Calculated properties

Formula, Space group, Case, Theory, Remark, Result
AcMnIO6, P312, -, r²SCAN, -, nearest neighbours (I–O) 1.89 Å; nearest neighbours (Mn–O) 2.16 Å; nearest neighbours (Ac–O) 2.53 Å
inverse spinel Mg2SnO4, Imma, "interstitial Sn, in the growth that favours it most", r2SCAN with HSE06 band edges, further charges may be stable, formation energy with Fermi level at valence band top (charge +2) -0.92 eV
Al2Mg2S2Se3, "P-3m1, trigonal", -4.5% uniaxial deformation along [1-100], PET-OMAD-S+D3(BJ) (machine-learned potential), -, "energy relative to the unstrained cell 9.965 meV/atom; uniaxial stress, positive in tension -3.384 GPa"
Zn4CdSe4S, "Imm2, orthorhombic", "Li at the Cd position (LiCd), at the allowed chemical potentials that minimize its formation energy", r2SCAN with HSE06 band edges, further charges may be stable, formation energy with Fermi level in mid gap -0.07 eV
TiNbVZn, P4mm, -, r²SCAN, -, volume 16 Å³ per atom
ScCsS2, "P63/mmc, hexagonal", at 6 gigapascals, r2SCAN+D3(BJ)-ATM, -, lowest optical phonon at the zone centre (negative if imaginary) 59.54 cm⁻¹; mean electronic relative permittivity 5.699; long-wavelength refractive index (mean over directions) 2.387; birefringence (extraordinary less ordinary index) -0.173
Au2AgSr6N, "P21/c, monoclinic", -, r²SCAN, -, field gradient Vzz (Ag) -1.43 ×10²¹ V/m²; field gradient Vzz (N) 1.05 ×10²¹ V/m²; field gradient's asymmetry (N) 0.55; quadrupole coupling size (N) 0.520 MHz; highest NQR line (N) 0.462 MHz
AgMg2Ca8, "C2/m, monoclinic", -, r²SCAN, -, unscreened plasma energy of free electrons 3.28 eV; least unscreened plasma energy over polarisations 3.18 eV; lowest plasmon 9.23 eV; plasmonic quality −ε1/ε2 at 633 nm 1.6; sunlight absorbed by an opaque piece 27 %; daylight through a 10 nm film 59 %
NiHfF6, Fm-3m, -, r2SCAN+U, -, mean Bader charge (Ni) 1.57 e; mean Bader charge (Hf) 2.94 e; mean Bader charge (F) -0.75 e
wurtzite-stannite CZGeS, -, -, r²SCAN, -, highest polar longitudinal frequency 397 cm-1
B1 scandium monoselenide, -, -, r²SCAN, -, reflectance (450 nm) 5 %; reflectance (550 nm) 46 %; reflectance (633 nm) 64 %; reflectance (650 nm) 67 %
NiLa5Te2, "Pbam, orthorhombic", -, r2SCAN+rVV10, -, magnetisation 0.085 T; spin polarisation at Fermi level 23 %